{"compound": "Sc6SbSe3", "space_group": "No. 11", "method": "r²SCAN", "E above hull [meV per atom]": 94, "cohesive energy (E_coh) [eV/atom]": 4.71, "DOS(EF) [per eV per atom]": 0.61, "bare Sommerfeld coefficient [mJ/(mol K²)]": 14.4, "density [g/cm³]": 4.66, "ΔEf with SOC [eV/atom]": -1.276}